First-principles data

Compound & Symmetry & System & Method & Result \\
\hline
Ba$_{2}$ZnN$_{2}$ & No. 139 & - & GGA-PBE & electron effective mass m* 0.88 mₑ \\
TiGeO$_{3}$ & No. 148 & - & r2SCAN+rVV10 & mass density 4.06 g/cm3; E$_{coh}$ 5.99 eV/atom \\
LiMgVF$_{6}$ & No. 102 & element: Li & r2SCAN+U & average lithium binding energy E$_{b}$ 4.41 eV/atom; average voltage for full Li extraction 4.41 V; volume change upon lithium uptake relative to the lithium-free structure -2.4 %; energy of the fully Li-extracted structure relative to competing phases 35 meV per atom; V$_{avg}$ for complete Li removal 4.41 V \\
Sc3InN4 & Pm-3m & -2.4% biaxial strain in the (001) plane, other dimensions held & LDA (VWN) & calculated band-gap energy 0.20 eV \\